First-principles data

MACE-MPA-0 (machine-learned potential) run on Pb3MgS4 in Cmmm finished: volume of the conventional unit cell = 400.3 Å³, number of atoms in the cell = 16
MACE-MPA-0 (machine-learned potential) run on Ca6GaN5 in P63/mcm finished: volume of the conventional unit cell = 420.3 Å³, number of formula units Z = 2